- CsPtUTe₃ in Cmcm: r2SCAN+rVV10 magnetic moment per formula unit 0.00 μB
- Eu₆Cu₂₂Cd in Fm-3m: r²SCAN magnetic moment per formula unit 43.97 μB
- Cr2AlC MAX phase in P63/mmc: HSE06 magnetic moment per formula unit 0.55 μB
- MgHg₃SeS₃ in Pmm2: r2SCAN+rVV10 magnetic moment per formula unit 0.00 μB
- AuInGa2O6 in P-1: r²SCAN magnetic moment per formula unit 0.00 μB
- L12 MnNi3 in Pm-3m: GGA-PBEsol magnetic moment per formula unit 4.82 μB
- Pt₃P₄ in Cc: r2SCAN+rVV10 magnetic moment per formula unit 0.00 μB
- SrMnAs₂ in P4/nmm: r²SCAN magnetic moment per formula unit 0.00 μB
- Co₅Ni₃Mn₂ in Amm2: r²SCAN (remark: another spin order may be lower) magnetic moment per formula unit 16.83 μB
- K2ReI6 in P4/mnc: r2SCAN+rVV10 magnetic moment per formula unit 0.00 μB
- Tl2La2Ti3O10 in I4/mmm: r2SCAN+U+rVV10 magnetic moment per formula unit 0.00 μB
- CdSiO₃ in I4₁/a: r²SCAN magnetic moment per formula unit 0.00 μB
- Ti₃ReS₈ in P-6m2: r2SCAN+rVV10 magnetic moment per formula unit 0.38 μB
- Na₂Bi₂PaSe₆ in C2/m: r2SCAN+rVV10 magnetic moment per formula unit 1.00 μB
- Mn2FeNbO6 in R3: r2SCAN+U+rVV10 magnetic moment per formula unit 0.00 μB
- BaPb₂MnBr₈ in P2/m: r2SCAN+U+rVV10 magnetic moment per formula unit 0.00 μB
- K₃Sn(B₁₂Br₁₂)Br₃ in R3: r²SCAN magnetic moment per formula unit 0.00 μB
- FeGa2P3O12 in C2: PBE+U (remark: other calculations of this phase find no net moment) magnetic moment per formula unit 5.00 μB
- Hf₄GeN₃ in P6₃/mmc: r²SCAN magnetic moment per formula unit 0.00 μB
- cubic perovskite LaMnO₃: WC magnetic moment per formula unit 3.51 μB
- RhNi₃ in Pm-3m: LDA magnetic moment per formula unit 1.84 μB
- Zr₂MnGe₂ in P4/mbm: r²SCAN magnetic moment per formula unit 2.79 μB
- CeIr₂Sn₂ in P4/nmm: HSE06 (remark: other calculations of this phase find no net moment) magnetic moment per formula unit 1.05 μB
- KBr·2H₂O in I-42d: r²SCAN magnetic moment per formula unit 0.00 μB